Calculated properties

Within DFT (r2SCAN), monoclinic SrZr2NbN5 (P21/c) is found to have a volume of the conventional unit cell (36 atoms) of 474.8 Å³ and a volume per atom of 13.19 Å³. Within DFT (r2SCAN), tetragonal PdAu (I41/amd) is found to have a unit cell volume of 129.4 Å³ and a number of formula units Z of 4.